Calculated properties

DFT (r2SCAN) gives orthorhombic Rh4ZnGa3 [Pmmm, #47] an electronic DOS at the Fermi energy of 0.18 per eV per atom.

DFT (r2SCAN) gives monoclinic HfPd8In2 [C2/m, #12] an electronic DOS at the Fermi energy of 0.44 per eV per atom.

DFT (r2SCAN) predicts that tetragonal KBa2Bi2O7 [I4mm, #107] has an electronic DOS at the Fermi energy of 0.11 per eV per atom.

DFT (r2SCAN) gives hexagonal Ac2Zn6Si3 [P-62m, #189] an electronic DOS at the Fermi energy of 0.096 per eV per atom.

DFT (r2SCAN) predicts that orthorhombic Pd3Ge2 [Cmcm, #63] has an electronic DOS at the Fermi energy of 0.29 per eV per atom.

DFT (r2SCAN) predicts that tetragonal Ni8Zn [I4/mmm, #139] has an electronic DOS at the Fermi energy of 1.10 per eV per atom.

DFT (r2SCAN) gives rhombohedral Y3NbFe8 [R3m, #160] an electronic DOS at the Fermi energy of 0.29 per eV per atom.

DFT (r2SCAN) gives trigonal InAlRuO6 [P-31c, #163] an electronic DOS at the Fermi energy of 0.32 per eV per atom.

DFT (r2SCAN) predicts that ScAlGe [Pnma] has an electronic DOS at the Fermi energy of 0.33 per eV per atom.

DFT (r2SCAN) gives monoclinic Pd5Pt2Ga3 [C2/m, #12] an electronic DOS at the Fermi energy of 0.28 per eV per atom.

DFT (r2SCAN) gives tetragonal CrMn4Al3 [P4/mmm, #123] an electronic DOS at the Fermi energy of 0.54 per eV per atom.

DFT (r2SCAN) predicts that tetragonal Sr2CuTe2F2 [P-4m2, #115] has an electronic DOS at the Fermi energy of 0.36 per eV per atom.

DFT (r2SCAN) predicts that Ni2Pd [Fd-3m] has an electronic DOS at the Fermi energy of 1.39 per eV per atom.

DFT (r2SCAN) gives Hf3FePd12 [P4/mmm] an electronic DOS at the Fermi energy of 0.099 per eV per atom.

DFT (r2SCAN) predicts that cubic Pd2RhSb [F-43m, #216] has an electronic DOS at the Fermi energy of 0.57 per eV per atom.

r²SCAN+rVV10 gives rhombohedral CaLa4Y3Te8 [R-3m, #166] an electronic DOS at the Fermi energy of 0.57 per eV per atom.

r²SCAN+rVV10 gives monoclinic In4GaS6 [Cc, #9] an electronic DOS at the Fermi energy of 0.14 per eV per atom.

DFT (r2SCAN) gives LaPd12Bi3 [P4/mmm] an electronic DOS at the Fermi energy of 0.45 per eV per atom.

DFT (r2SCAN) gives Ti2Sn [P63/mmc] an electronic DOS at the Fermi energy of 0.26 per eV per atom.

DFT (r2SCAN) predicts that rhombohedral Eu6RuO12 [R-3, #148] has an electronic DOS at the Fermi energy of 0.56 per eV per atom.

DFT (r2SCAN) predicts that orthorhombic Fe3Ni2 [Pmna, #53] has an electronic DOS at the Fermi energy of 0.62 per eV per atom.

DFT (r2SCAN) predicts that tetragonal MgHf4In5 [P4/mmm, #123] has an electronic DOS at the Fermi energy of 0.46 per eV per atom.

DFT (r2SCAN) predicts that tetragonal Hf2CoIr2CuGa2 [P-4m2, #115] has an electronic DOS at the Fermi energy of 0.40 per eV per atom.

r²SCAN+rVV10 gives monoclinic SbTe5 [P2/m, #10] an electronic DOS at the Fermi energy of 0.46 per eV per atom.